Simulation summary

Zr3TaC3Bi2 [No. 156] by r²SCAN => volume 18.1 Å³ per atom
La2FeRhTe6 [No. 164] by r2SCAN+rVV10 => volume 30.1 Å³ per atom